[r²SCAN] HfNiCuSi2 [I-4m2]: bulk modulus = 177 GPa
[vdW-DF] hexagonal Sc2MgN [No. 194], -1.5% equibiaxial strain in (0001): density of electronic states g(E) within roughly 0.2 eV on either side of the Fermi level = 1.022 states/eV per atom
[r²SCAN] BaZn3(BO3)2F2 [P-3], (01-12) surface, ending in ZnO2F over O, from the bulk band edges: surface electron affinity (EA) = 2.66 eV
[r²SCAN] tetragonal PtPm2BaO5 [No. 127] (remark: 4f levels left out): E_hull = 0.0 meV/atom, calculated density = 8.69 g/cm³, SOC-corrected formation energy = -2.886 eV atom⁻¹
[r2SCAN+rVV10] orthorhombic ZrInBa2Se5 [No. 36]: bulk modulus = 42 GPa
[r2SCAN+rVV10] orthorhombic Zn2Cd3TeSe4(100) surface [No. 44], Zn2Cd3TeSe4-terminated, with Zn2Cd3TeSe4 beneath: calculated energy gap at the surface = 0.82 eV
[r²SCAN] Co3CuN [Pm-3m], (100) surface, ending in CoCu over Co2N: vacuum work function = 4.91 eV
[r²SCAN] rhombohedral BiLaSr2O6 [No. 148]: √⟨u_c²⟩ of Sr at 298 K = 0.122 angstrom, root mean square atomic displacement (Sr, ⊥ c, 298 K) = 0.095 angstrom, √⟨u_c²⟩ of La at 298 K = 0.079 angstrom, root mean square atomic displacement (La, ⊥ c, 298 K) = 0.074 angstrom, √⟨u_c²⟩ of Bi at 298 K = 0.066 angstrom, root mean square atomic displacement (Bi, ⊥ c, 298 K) = 0.061 angstrom